First-principles data

amorphous As50S50; r2SCAN with HSE06's shift (remark: a learned potential made the glass); refractive index at 1550 nm: 2.603
InGeP in P3m1, #156; DFT-r2SCAN; density: 4.870 g/cm³; mean distance to the nearest neighbour: 2.470 Å; lattice constant a: 4.114 Å; lattice constant c: 10.16 Å; mean distance from the In site to its 4 nearest neighbours: 2.557 Å
HfCoSi in Pnma; DFT-r2SCAN; states at the Fermi level: 0.40 per eV per atom
Al$_2$Te$_4$O$_{11}$ in P2$_1$/c, #14; DFT-r2SCAN; field gradient Vzz (Al): -0.64 ×10²¹ V/m²; field gradient's asymmetry (Al): 0.19; quadrupole coupling size (Al): 2.25 MHz; highest NQR line (Al): 0.671 MHz
SrLaMgRuO6 in Pc; r2SCAN and HSE06; largest longitudinal e: 0.38 C/m²; largest longitudinal d: 2.2 pC/N; largest shear d: 3.3 pC/N; size of hydrostatic d: 0.7 pC/N; largest longitudinal g: 12.3 mV m/N; largest thickness coupling k2: 0.3 %
Mg$_2$Ca$_6$Ba in C2/m, #12; DFT-r2SCAN; elastic constant (C44): 14.8 GPa; elastic constant (C55): 11.8 GPa; elastic constant (C66): 16.7 GPa; elastic constant (C15): -6.1 GPa; elastic constant (C25): -0.5 GPa; elastic constant (C35): 7.0 GPa
PuAgBa$_3$S$_6$ in R-3c, #167; r2SCAN+rVV10; formation energy: -1.85 eV/atom
heidornite (Na$_2$Ca$_3$B$_5$O$_{18}$S$_2$H$_2$Cl), $\mathrm{La_{Ca}}$, Wyck. 8f, x/a = 0.09, y/b = 0.26, z/c = 0.6; r2SCAN with HSE06 band edges; zero phonon line (hole capture at charge 0): 6.05 eV; relaxation energy (hole capture at charge 0): 2.29 eV; mean phonon energy (hole capture at charge 0): 92 meV; lower bound on the Huang Rhys factor (hole capture at charge 0): 24.9; classical barrier to nonradiative capture (hole capture at charge 0): 1.55 eV; emission peak if radiative (hole capture at charge 0): 3.76 eV
UGeMoO$_6$ in P4$_2$nm, #102; r2SCAN+U; sizes of spin moments (with spin-orbit coupling, U): 0.93 μB; sizes of spin moments (with spin-orbit coupling, Mo): 1.71 μB; net spin moment (with spin-orbit coupling): 3.93 μB per formula unit
beta-silver selenide, (101) surface, terminated by 2 Ag, with Ag beneath; DFT-r2SCAN; surface energy: 0.35 J/m2
NiAg$_4$Te$_4$ in P-1, #2; r2SCAN+rVV10; density: 8.17 g/cm³; energy above competing phases: 59 meV/atom; cohesive energy: 3.14 eV/atom; states at Fermi level: 0.22 per eV per atom
PbRb$_2$Br$_3$Cl in Immm, #71; DFT-HSE06; calculated band gap: 2.87 eV
Sc$_3$Sb$_2$Se in Immm, #71; DFT-HSE06; elastic Debye temperature: 340.3 K
Zr3AlC2 MAX phase in P63/mmc, at 600 K; DFT-r2SCAN; frequency below which heat is carried (50%): 81 cm-1; frequency below which heat is carried (90%): 216 cm-1
MgKSb in P6$_3$/mmc, #194; DFT-r2SCAN (remark: doubtful: two programs disagree under PBEsol); lowest optical phonon at the zone centre (negative if imaginary): 43.35 cm⁻¹
double perovskite BiNaCs$_2$F$_6$, (111) surface, terminated by half a plane of Na, with CsF$_3$ beneath; DFT-r2SCAN; filled surface states above valence top: 0.12 eV; tensile surface stress averaged over directions: -0.3 N/m
TlAuK$_2$O in P2$_1$/m, #11; r2SCAN+rVV10; electrons per atom (filled shells, K 3p): 5.9; band centre from the valence band top (filled shells, K 3p): -14.10 eV; electrons per atom (filled shells, Au 5d): 9.8; band centre from the valence band top (filled shells, Au 5d): -3.50 eV; electrons per atom (filled shells, Tl 6s): 1.5; band centre from the valence band top (filled shells, Tl 6s): -5.53 eV
L10 CuPd; MEAM (force field); energy relative to the CsCl type structure: 0.00 meV/atom
Ca2ZnBiAs in P21/m; r2SCAN+rVV10; field gradient Vzz (Zn): 11.4 ×10²¹ V/m²; field gradient's asymmetry (Zn): 0.56; quadrupole coupling size (Zn): 33.5 MHz; highest NQR line (Zn): 9.54 MHz; field gradient Vzz (Bi): -12.6 ×10²¹ V/m²; field gradient's asymmetry (Bi): 0.54
ZnBiO$_3$ in R3, #146; r2SCAN with spin–orbit coupling (remark: The undoped crystal's own electrons and holes change the coefficient by 10 μV/K or more up to 10¹⁸ per cm³ at 600 K and up to 10¹⁹ at 900 K, and the second set's often at heavier doping and lower temperature too. Those values, of which some even have their sign reversed, hang on the gap, and on giving electrons and holes the same relaxation time. r2SCAN usually makes a gap too narrow. HSE06 gives these bands a gap of 1.46 eV); undoped conductivity over relaxation time (600 K): 0.0042 ×10¹⁸ per Ω m s; undoped conductivity over relaxation time (900 K): 0.095 ×10¹⁸ per Ω m s
SnAg$_2$GeTe$_4$ in Fmm2, #42; r2SCAN+rVV10; states at Fermi level with spin-orbit coupling: 0.014 per eV per atom
Al$_3$AuSc$_2$ in Pmm2, #25; DFT-r2SCAN; interband ε2 (3 eV): 13; interband ε2 (5 eV): 9.4
LaI3 in Cmcm, at 600 K; r2SCAN+rVV10; median free path (heat carriers): 5.9 nm; median speed (heat carriers): 1.3 km/s; median lifetime (heat carriers): 4.4 ps
UTl$_2$RbBr$_6$ in R3, #146; r2SCAN+U shifted to the HSE06 gap; onset of direct absorption at 1 per μm: 3.09 eV; calculated onset above band gap: 0.03 eV; onset of direct absorption at 10 per μm: 3.54 eV; direct absorption at 589 nm: 0.00 per μm; efficiency of an ideal solar cell 0.5 μm thick by direct absorption: 3.4 %
graphite-type C (0001)–Co (0001) interface; r2SCAN+rVV10 (remark: this method failed its lab check); work of separation: 0.50 J/m²; work of adhesion (at most twice the metal's surface energy): 0.50 J/m²; contact angle: 144 degrees; vs experimental value: Co on C (graphite): work of adhesion 3.2 J/m² (1773 K, liquid metal, not carbon-saturated, wetting angle)
Sn$_3$Zr$_5$Ge in P6$_3$/mcm, #193; DFT-r2SCAN; mean interband ε2 from 800 to 2500 nm: 24
Li$_4$Au in I4/mmm, #139, same cell size and shape as AuMg$_4$; DFT-PBEsol; lowest optical phonon at the zone centre (negative if imaginary): 44.93 cm⁻¹
BaCa(SO4)2 in P-3m1, electrons; HSE06 with spin–orbit coupling; Seebeck coefficient at 900 K (doping 1e+18 per cm³): -580 μV/K; Seebeck coefficient at 900 K (doping 1e+19 per cm³): -382 μV/K; Seebeck coefficient at 900 K (doping 1e+20 per cm³): -194 μV/K; Seebeck coefficient at 900 K (doping 1e+21 per cm³): -56 μV/K
V$_2$Hf$_2$O$_9$ in C2/m, #12, temperature: 300; r2SCAN+U; lattice thermal conductivity along c at 300 K by the Boltzmann equation in r2SCAN+U: 4.67 W/(m K)
InBa$_2$AsP in P2$_1$/m, #11, external pressure of 0.5 GPa; DFT-r2SCAN; lattice constant a: 7.990 Å; lattice constant b: 4.413 Å; lattice constant c: 9.899 Å; density: 5.013 g/cm³; mean distance to the nearest neighbour: 2.819 Å; mean distance from the As site to its 2 nearest neighbours: 2.802 Å
AlGaCu$_2$Se$_2$S$_2$ in C2, #5; DFT-r2SCAN; shear modulus: 35 GPa; Young's modulus: 91 GPa
Bi$_2$O$_2$Se (103) [I4/mmm] deposited on BaTiO$_3$ (010) [Amm2]; r2SCAN+rVV10; work of separation: 1.15 J/m²; shortest distance across: 1.85 Å; interface dipole: 0.17 eV